DFT results

According to r²SCAN with spin–orbit coupling, electrons in Hg4CdTeSe4 [I-4m2] (remark: The undoped crystal's own electrons and holes change the coefficient by 10 μV/K or more up to 10¹⁸ per cm³ at 300 K, up to 10¹⁹ at 600 K and up to 10¹⁹ at 900 K, and the second set's often at heavier doping and lower temperature too. Those values hang on the gap, and on giving electrons and holes the same relaxation time. r2SCAN can close a real gap) has an absolute Seebeck coefficient S(T = 600 K) at doping level N = 1e+18 cm⁻³ of -72 μV/K, an absolute Seebeck coefficient S(T = 600 K) at doping level N = 1e+19 cm⁻³ of -88 μV/K and an absolute Seebeck coefficient S(T = 600 K) at doping level N = 1e+20 cm⁻³ of -44 μV/K.